Simulation summary

claudetite II (As₂O₃), conduction electrons
functional: r2SCAN with spin–orbit coupling
(S²σ/τ)_max at T = 300 K: 12 ×10¹⁰ W/(m K² s)
(S²σ/τ)_max at T = 600 K: 28 ×10¹⁰ W/(m K² s)
(S²σ/τ)_max at T = 900 K: 39 ×10¹⁰ W/(m K² s)

ZnAl2SeS3 [P1], electrons
functional: HSE06 with spin–orbit coupling
maximum power factor divided by relaxation time at 300 K with a Seebeck coefficient magnitude of at least 100 μV/K: 5.3 ×10¹⁰ W/(m K² s)
maximum power factor divided by relaxation time at 600 K with a Seebeck coefficient magnitude of at least 100 μV/K: 27 ×10¹⁰ W/(m K² s)